First-principles data

We ran r²SCAN on Mg2Pt9Ag (space group P4/mmm) and found that its states at Fermi level with spin-orbit coupling is 0.82 per eV per atom.

When YAuIn (space group P-62m) is calculated with r²SCAN, the states at Fermi level with spin-orbit coupling is 0.32 per eV per atom.

We ran r²SCAN on SnNb3O6 (space group P63/mcm) and found that its states at Fermi level with spin-orbit coupling is 0.23 per eV per atom.

When AgMnOTe (space group P4/nmm) is calculated with r²SCAN, the states at Fermi level with spin-orbit coupling is 0.23 per eV per atom.

When LiPt2CdH (space group P4/mmm) is calculated with r²SCAN, the states at Fermi level with spin-orbit coupling is 0.20 per eV per atom.

When La4Ir (space group Cmce) is calculated with r²SCAN, the states at Fermi level with spin-orbit coupling is 0.96 per eV per atom and the cohesive energy with spin-orbit coupling is 4.72 eV/atom.

We ran r²SCAN on MgCu8Sn3 (space group P3m1) and found that its states at Fermi level with spin-orbit coupling is 0.27 per eV per atom.

When MgAg7Zn2Sb2 (space group Cmmm) is calculated with r²SCAN, the states at Fermi level with spin-orbit coupling is 0.28 per eV per atom.